First-principles data

Sr2SiS4 (space group No. 11); r2SCAN meta-GGA; mean electronic permittivity: 4.37
InLaOSe2 (space group No. 39); r2SCAN meta-GGA; mean electronic permittivity: 7.31
InCdSbTe (space group No. 160); r²SCAN+rVV10 and r²SCAN; mean electronic permittivity: 10.96
MgHgSe2 (magnesium mercury selenide) (space group No. 156); r²SCAN+rVV10 and r²SCAN; mean electronic permittivity: 6.97